[HSE06 + SOC] chalcopyrite MgSiP2 (I-42d), hole transport: maximum power factor per unit relaxation time (PF/τ) for Seebeck magnitudes ≥ 100 μV/K at 300 K = 29 ×10¹⁰ W/(m K² s)